* Al$_2$TaTi (No. 139): PET-OMat-S (machine-learned potential) lowest optical-branch frequency at the BZ center (negative for an imaginary mode) 112.4 1/cm
* Zn$_2$SrSb$_2$ (No. 164): DFT (PBEsol) lowest optical-branch frequency at the BZ center (negative for an imaginary mode) 32.31 1/cm
* TaAlC$_2$ (No. 166): PET-MAD-S 1.6 (machine-learned potential) lowest optical-branch frequency at the BZ center (negative for an imaginary mode) 173.2 1/cm
* ordered AlP$_{0.75}$As$_{0.25}$ (No. 115): GFN1-xTB (tight binding) lowest optical-branch frequency at the BZ center (negative for an imaginary mode) 74.78 1/cm